Simulation summary

We ran PBEsol+DMFT on tetragonal Ag2Pt9Ni3Ir2 (space group #139) and found that its electronic specific heat coefficient Cel/T is 59.54 mJ/(mol K²).

When tetragonal Sn4ZnRh (space group #140) is calculated with r2SCAN meta-GGA, the energy above the ground-state hull is 126 meV/atom, the cohesive energy Ec is 3.42 eV per atom, the density of states at the Fermi level is 0.52 per eV per atom, the Sommerfeld constant without mass enhancement is 7.32 mJ/(mol K²), the mass density is 8.26 g/cc and the formation enthalpy with spin-orbit coupling is -0.091 eV per atom.

When orthorhombic Ni3CoZr4 (space group #25) is calculated with r2SCAN meta-GGA, the energy above the ground-state hull is 20 meV/atom, the cohesive energy Ec is 5.58 eV per atom, the density of states at the Fermi level is 0.67 per eV per atom, the Sommerfeld constant without mass enhancement is 12.64 mJ/(mol K²) and the mass density is 7.57 g/cc.

We ran r2SCAN meta-GGA on 2H delafossite copper gallium oxide (CuGaO2) and found that its phonon contribution to the entropy (T = 50 K) is 6.0 J/(mol K), its phonon contribution to the entropy (T = 100 K) is 22.0 J/(mol K), its phonon contribution to the entropy (T = 200 K) is 54.0 J/(mol K), its phonon contribution to the entropy (T = 298 K) is 81.6 J/(mol K), its phonon contribution to the entropy (T = 600 K) is 141.6 J/(mol K) and its phonon contribution to the entropy (T = 1000 K) is 190.4 J/(mol K). In experiments on CuGaO2 (R-3m), the standard entropy is 83.3 J/(mol K) (298 K).

When tetragonal Sn2PdNiLa (space group #129) is calculated with r2SCAN meta-GGA, the energy above the ground-state hull is 30 meV/atom, the cohesive energy Ec is 4.54 eV per atom, the density of states at the Fermi level is 0.60 per eV per atom, the Sommerfeld constant without mass enhancement is 7.10 mJ/(mol K²), the mass density is 8.31 g/cc and the formation enthalpy with spin-orbit coupling is -0.703 eV per atom.

We ran r²SCAN+U on tetragonal Ta2TiO6 (space group #136) and found that its Cv(50 K) is 25.2 J/(mol K), its Cv(100 K) is 68.4 J/(mol K), its Cv(200 K) is 136.8 J/(mol K), its Cv(298 K) is 172.8 J/(mol K), its Cv(600 K) is 208.8 J/(mol K) and its Cv(1000 K) is 218.7 J/(mol K).

We ran r2SCAN meta-GGA on monoclinic Y6N5 (space group #12) and found that its phonon contribution to the entropy (T = 50 K) is 11 J/(mol K), its phonon contribution to the entropy (T = 100 K) is 56 J/(mol K), its phonon contribution to the entropy (T = 200 K) is 161 J/(mol K), its phonon contribution to the entropy (T = 298 K) is 248 J/(mol K), its phonon contribution to the entropy (T = 600 K) is 422 J/(mol K) and its phonon contribution to the entropy (T = 1000 K) is 559 J/(mol K).

We ran PBEsol+DMFT on trigonal Sn6Au3Pd (space group #156) and found that its electronic specific heat coefficient Cel/T is 8.95 mJ/(mol K²).